PBEsol gives copper tantalum telluride in P-43m, cubic (temperature: 300) a lattice thermal conductivity along c at 300 K by the Boltzmann equation in PBEsol of 4.82 W/(m K).
PBEsol predicts that antiperovskite lithium oxide bromide (temperature: 300) has a lattice thermal conductivity along c at 300 K by the Boltzmann equation in PBEsol of 5.09 W/(m K).